{"compound": "ZnV2O6", "space_group": "P-1", "method": "r2SCAN+U", "magnetic moment [μB per formula unit]": 0.00}
{"compound": "Li10O3I4", "space_group": "C2/m", "method": "PBE", "magnetic moment [μB per formula unit]": 0.00}
{"compound": "InN", "space_group": "Pm-3n", "method": "r2SCAN", "magnetic moment [μB per formula unit]": 0.00}
{"compound": "Sc5Ni4Ge2Si4", "space_group": "Immm", "method": "PBE", "magnetic moment [μB per formula unit]": 0.00}
{"compound": "CrAl", "space_group": "Cmcm", "method": "r2SCAN", "remark": "another spin order may be lower", "magnetic moment [μB per formula unit]": 1.06}
{"compound": "PbCrF6", "space_group": "I4/m", "method": "HSEsol", "remark": "another spin order may be lower", "magnetic moment [μB per formula unit]": 2.0}
{"compound": "PbSn7Te8", "space_group": "Fm-3m", "method": "r2SCAN+rVV10", "magnetic moment [μB per formula unit]": 0.00}
{"compound": "BaCr5S8", "space_group": "C2/m", "method": "r2SCAN", "magnetic moment [μB per formula unit]": 0.00}
{"compound": "BiOF", "space_group": "Cc", "method": "HSE06", "magnetic moment [μB per formula unit]": 0.00}
{"compound": "CuGeF6", "space_group": "P-1", "method": "HSE06", "remark": "other calculations of this phase find no net moment", "magnetic moment [μB per formula unit]": 1.00}
{"compound": "KLu2PS2", "space_group": "R-3m", "method": "r2SCAN+rVV10", "magnetic moment [μB per formula unit]": 0.00}
{"compound": "Li3Fe3GeAs2", "space_group": "P-62m", "method": "r2SCAN", "magnetic moment [μB per formula unit]": 0.00}
{"compound": "MgZn2Se3", "space_group": "Cmc21", "method": "HSEsol", "magnetic moment [μB per formula unit]": 0.00}
{"compound": "Ge5Te3", "space_group": "P-3m1", "method": "r2SCAN+rVV10", "magnetic moment [μB per formula unit]": 0.00}
{"compound": "SnTaO4", "space_group": "C2", "method": "r2SCAN+rVV10", "magnetic moment [μB per formula unit]": 0.00}
{"compound": "Na4TeO5", "space_group": "P-1", "method": "PBE", "magnetic moment [μB per formula unit]": 0.00}
{"compound": "Al2TiO5", "space_group": "C2/m", "method": "r2SCAN", "magnetic moment [μB per formula unit]": 0.00}
{"compound": "PuGa", "space_group": "I4/mmm", "method": "WC", "remark": "another spin order may be lower", "magnetic moment [μB per formula unit]": 5.40}
{"compound": "LiMn2Br2Cl4", "space_group": "P1", "method": "r2SCAN+rVV10", "magnetic moment [μB per formula unit]": 9.0}
{"compound": "CdGdPd2", "space_group": "Fm-3m", "method": "r2SCAN", "remark": "other calculations of this phase find no net moment", "magnetic moment [μB per formula unit]": 7.25}
{"compound": "KSrRuO4", "space_group": "P4/nmm", "method": "r2SCAN+rVV10", "magnetic moment [μB per formula unit]": 0.00}
{"compound": "Co3B2", "space_group": "P4/mbm", "method": "r2SCAN", "magnetic moment [μB per formula unit]": 4.04}
{"compound": "CaTi2O4-type MgCr2O4", "method": "LAK", "remark": "in its own antiferromagnetic order", "magnetic moment [μB per formula unit]": 0.00}
{"compound": "Rb2Mn3Te4", "space_group": "Ibam", "method": "PBE", "magnetic moment [μB per formula unit]": 0.00}